Task: estimate the r2SCAN+rVV10 result for CaF8Sb2 (C2).
Answer: conventional cell volume 323.2 Å³ and number of atoms in the cell 22

Task: estimate the PBEsol result for InZr5 (Cmmm).
Answer: conventional cell volume 262.4 Å³ and number of atoms in the cell 12

Q: What does MACE-MPA-0 (machine-learned potential) give for CoHf2Ir3Si4 (C222)?
A: The conventional cell volume (Z = 2) is 300.8 Å³.

Q: What does PET-OMAD-S (machine-learned potential) give for SnTe3 (P4/nmm)?
A: The conventional cell volume is 247.4 Å³ and the number of atoms in the cell is 8.

Task: estimate the r2SCAN result for Tl2GeO3 (Cmce).
Answer: conventional cell volume (48 atoms) 910.1 Å³

Task: estimate the PBEsol result for Ga3Sb2As (P-4m2).
Answer: conventional cell volume 318.5 Å³ and number of atoms in the cell 12

Task: estimate the r2SCAN result for FeKO6Ti2 (Amm2).
Answer: conventional cell volume 534.0 Å³, number of formula units Z 4 and volume per atom 13.35 Å³

Task: estimate the RPBE result for tetragonal scheelite BiVO4 (I41/a).
Answer: conventional cell volume (24 atoms) 324.2 Å³ and volume per atom 13.51 Å³

Q: What does LDA give for FeNbO6Sn2 (P4/mmm)?
A: The conventional cell volume is 118.0 Å³ and the number of atoms in the cell is 10.

Q: What does r2SCAN give for CoF6LiPd (R3)?
A: The conventional cell volume (hexagonal axes) is 325.4 Å³, the number of atoms in the cell is 27 and the volume per atom is 12.05 Å³.

Q: What does r2SCAN give for Cu2NiS4 (Imma)?
A: The conventional cell volume is 447.2 Å³ and the number of atoms in the cell is 28.

Q: What does HSEsol+SOC give for CdPt2Zn (Pmmm)?
A: The conventional cell volume is 60.93 Å³ and the number of formula units Z is 1.

Task: estimate the r2SCAN result for HNi2PSr (Cmcm).
Answer: conventional cell volume 265.6 Å³, number of formula units Z 4 and volume per atom 13.28 Å³

Task: estimate the r2SCAN+D3 result for rock-salt LaSe (Fm-3m).
Answer: conventional cell volume (Z = 4) 224.1 Å³ and volume per atom 28.01 Å³

Task: estimate the HSE06 result for C4LuMn4Sc (F222).
Answer: conventional cell volume 426.6 Å³ and number of atoms in the cell 40

Task: estimate the HSE06 result for As4Ga3GeKLa2O2 (P21/m).
Answer: conventional cell volume (Z = 2) 591.5 Å³ and volume per atom 22.75 Å³

Task: estimate the r2SCAN result for AlIr3Rh3Ti (Fmmm).
Answer: conventional cell volume (64 atoms) 895.4 Å³

Q: What does HISS give for Mo4NbV (Cmmm)?
A: The conventional cell volume (Z = 2) is 182.8 Å³.

Task: estimate the rigid-ion Morse (force field) result for LiNbO3-type ZnGeO3 (R3c).
Answer: conventional cell volume (hexagonal axes) 283.4 Å³, number of formula units Z 6 and volume per atom 9.447 Å³

Task: estimate the HISS result for NbNi2Ga (Immm).
Answer: conventional cell volume (8 atoms) 102.8 Å³

Q: What does HSE06 give for Cl2HLa2N (Ibam)?
A: The conventional cell volume is 479.0 Å³ and the number of formula units Z is 4.

Q: What does r2SCAN give for AgPd7O12 (P2/m)?
A: The conventional cell volume is 225.6 Å³ and the number of atoms in the cell is 20.

Q: What does PET-OMat-S (machine-learned potential) give for ordered In0.5Al0.5N (P3m1)?
A: The conventional cell volume (4 atoms) is 53.00 Å³ and the volume per atom is 13.25 Å³.

Task: estimate the PBEsol result for InSb (indium(III) antimonide) (P-6m2).
Answer: conventional cell volume (2 atoms) 52.07 Å³ and volume per atom 26.04 Å³